Calculated properties

GGA-PBE run on InSbNi2O6 [R3] finished: total spin moment = 0.05 μB per formula unit